Computed values

glassy CH (atomic ratio C:H = 56:44, 2.308 g/cc)
functional: r²SCAN+rVV10
remark: a learned potential made the glass; the glass is under strong stress
pressure: 25.4 GPa